Gd2BiO2(101) (I4/mmm) on a WTe2(001) (Pmn21) substrate by r²SCAN+rVV10 → interface separation energy 0.67 J/m2, minimum interfacial distance 3.00 Å, V_CPD -2.57 eV
monoclinic bismuth oxyselenide (space group C2/c) by r²SCAN with spin–orbit coupling (remark: The undoped crystal's own electrons and holes change the coefficient by 10 μV/K or more up to 10¹⁸ per cm³ at 900 K, and the second set's often at heavier doping and lower temperature too. Those values hang on the gap, and on giving electrons and holes the same relaxation time. r2SCAN usually makes a gap too narrow. HSE06 gives these bands a gap of 1.41 eV) → Seebeck coefficient α (undoped, direction of maximum σ, T = 600 K) -541 μV K⁻¹, Seebeck coefficient α (undoped, direction of maximum σ, T = 900 K) -376 μV K⁻¹, Seebeck coeff. (intrinsic, 2nd most conductive direction, 600 K) -653 μV K⁻¹, Seebeck coeff. (intrinsic, 2nd most conductive direction, 900 K) -436 μV K⁻¹, thermoelectric power of the undoped crystal along its least conducting principal axis at 600 K -510 μV K⁻¹, thermoelectric power of the undoped crystal along its least conducting principal axis at 900 K -403 μV K⁻¹